Simulation summary

compound  space group  case  method  remark  result
LaPt2Si2  P4/nmm  (101) surface, ending in half a plane of La over PtSi  r²SCAN  -  tensile surface stress averaged over directions 1.6 N/m
(11-20) NiAs-type niobium monosulfide surface  P6_3/mmc, no. 194  6.5 Å thin film  GGA-PBEsol  -  surface energy 1.29 J/m2
BiInSn2Te5  Cmc21  -  r²SCAN+rVV10  -  mean Bader charge (Bi) 0.81 e; mean Bader charge (In) 0.77 e; mean Bader charge (Sn) 0.70 e; mean Bader charge (Te) -0.60 e
BiAl2P  P-4m2, no. 115  -  r²SCAN  -  density 4.74 g/cm³; energy above competing phases 116 meV/atom; cohesive energy 3.47 eV/atom
Ti2ScN  Cmmm, no. 65  -  r²SCAN  -  elastic constant (C44) 45.3 GPa; elastic constant (C55) 72.1 GPa; elastic constant (C66) 85.1 GPa
BaNb4O6 (001)/Bi (01-15) interface, lattice match 2  -  -  r²SCAN+rVV10  -  work of separation 0.593 J/m²; shortest distance across 2.95 Å; contact potential -0.882 eV
iridium diboride  Pmmn, no. 59  -  PET-MAD-S 1.6 (machine-learned potential)  -  lowest optical phonon at the zone centre (negative if imaginary) 98.07 cm⁻¹
MoO2Cl2·H2O  Pmn2_1, no. 31  -  HSE  -  calculated band gap 3.49 eV
Ba7Nb3O15  P1  -  r²SCAN and HSE06  -  highest polar longitudinal frequency 800 cm-1
La4MnSi3O13  P63  at 600 K  r²SCAN+U  -  lattice thermal conductivity within one 100 nm grain (a) 1.2 W/(m K); lattice thermal conductivity within one 100 nm grain (b) 1.2 W/(m K); lattice thermal conductivity within one 100 nm grain (c) 1.3 W/(m K)
calcium orthoborate  R-3c, no. 167  Cl_{O}, under the most favorable growth conditions for the defect  r²SCAN with HSE06 band edges  -  formation energy with Fermi level at valence band top (charge 0) 4.14 eV; formation energy with Fermi level at valence band top (charge -1) 8.28 eV
alpha-calcium silicon nitride  -  Si_{i}  r²SCAN with HSE06 band edges  -  zero phonon line (hole capture at charge -1) 2.62 eV; relaxation energy (hole capture at charge -1) 0.75 eV; mean phonon energy (hole capture at charge -1) 69 meV; lower bound on the Huang Rhys factor (hole capture at charge -1) 10.8; classical barrier to nonradiative capture (hole capture at charge -1) 1.18 eV; emission peak if radiative (hole capture at charge -1) 1.88 eV
GaMgLa  Pnma, no. 62  -  r²SCAN  -  mean interband ε2 from 800 to 2500 nm 26
Fe (100)/InGaN2 (100) [wurtzite (11-20)] Schottky contact  -  -  r²SCAN+rVV10 with HSE06 band edges  this method failed a lab check: a barrier's change between two metals on one substrate  electron barrier -0.26 eV; hole barrier 1.85 eV
PdCsTe  C2/m, no. 12  -  r²SCAN+rVV10  -  plasma frequency 2.82 eV; rms Fermi velocity 5.81 ×10⁵ m/s; resistivity times mean free path 38.5 ×10⁻¹⁶ Ω m²; lowest plasma frequency 0.20 eV; highest plasma frequency 4.42 eV; resistivity times mean free path along best axis 16.4 ×10⁻¹⁶ Ω m²
GaCu4Ni4  I4/mmm, no. 139  -  r²SCAN  -  nearest neighbours (Ni–Ni) 2.43 Å; nearest neighbours (Ni–Cu) 2.47 Å; nearest neighbours (Ni–Ga) 2.51 Å
SnAu2Sb  P4/mmm, no. 123  +1.6% uniaxial strain parallel to [110]  GGA-PBEsol  -  volume 22.8 Å³/atom
WMnSrBaO6  F-43m, no. 216  -  r²SCAN+U  -  density 6.89 g/cm³
VFe2Cl8  C2/m, no. 12  -  r²SCAN+U+rVV10  -  electron density of states mass 11 m_e; effective density of conduction states at 300 K 9e+20 per cm³; distance to the next conduction band of its spin 0.13 eV; hole mass 6.8 m_e; hole density of states mass 6.7 m_e; effective density of valence states at 300 K 4.4e+20 per cm³
Mg2SiSe4  I-42m, no. 121  -  r²SCAN+rVV10  -  bulk modulus 34 GPa
(131) Pr3TlO6 surface  Cmc2_1, no. 36  -  r²SCAN  -  surface energy 1.05 J/m2
AgMg2GaS4  I-42m  S vacancy  HSE  -  transition level above valence band (+2/0) 1.34 eV; transition level below conduction band (+2/0) 1.93 eV; transition level above valence band (0/-1) 3.12 eV; transition level below conduction band (0/-1) 0.15 eV
(010) GaInPSb surface  Cm, no. 8  8.5 Å thin film  r²SCAN  -  calculated smallest direct gap 1.517 eV
BiIn2Au2Sb  P-4m2, no. 115  (001)-plane biaxial strain: +1%  GGA-PBEsol  -  lowest optical phonon at the zone centre (negative if imaginary) 41.90 cm⁻¹
BaBi3Fe3TiO12  R3  -  r²SCAN+U  -  shear modulus 49 GPa; Young's modulus 128 GPa
C13H14BN3O  P1, no. 1  -  r²SCAN+rVV10  -  shear modulus 5.6 GPa; Young's modulus 14.4 GPa; Poisson ratio 0.28; density 1.29 g/cm³; hydrostatic bulk modulus 10.7 GPa; universal anisotropy index 1.3
Pd5YGe  P4/mmm, no. 123  -  r²SCAN  -  field gradient Vzz (Y) -2.06 ×10²¹ V/m²; field gradient's asymmetry (Y) 0.00; field gradient Vzz (Ge) 0.19 ×10²¹ V/m²; field gradient's asymmetry (Ge) 0.00; quadrupole coupling size (Ge) 0.918 MHz; highest NQR line (Ge) 0.153 MHz
Ga6MgCa5  Immm, no. 71  -  r²SCAN  -  interband ε2 (3 eV) 8.5; interband ε2 (5 eV) 5.6
zinc metastannate  -  freestanding sheet, bilayer, parallel stacking, O over Zn  rev-vdW-DF2  -  binding energy of the two layers 0.403 J/m²
NpYTl2Se4  P2/m, no. 10  -  HSE  -  calculated least direct gap 1.84 eV
AlInZnSe4  I-4, no. 82  p-type carriers  HSE06 + SOC  -  Seebeck coefficient at 900 K (doping 1e+18 per cm³) 719 μV/K; Seebeck coefficient at 900 K (doping 1e+19 per cm³) 522 μV/K; Seebeck coefficient at 900 K (doping 1e+20 per cm³) 329 μV/K; Seebeck coefficient at 900 K (doping 1e+21 per cm³) 163 μV/K
Si with a Si0.9Sc0.1O1.95 overlayer  -  -  r²SCAN with hybrid band edges  a learned potential made the glass; this method failed its lab check  electron barrier 2.849 eV; hole barrier 5.161 eV